Computed values

r2SCAN run on Cs2CaCd2S4 (C2/m) finished: volume = 29 Å³ per atom
r2SCAN run on Cs2Mo3O10 (cesium molybdenum oxide) (C2/c) finished: volume = 20 Å³ per atom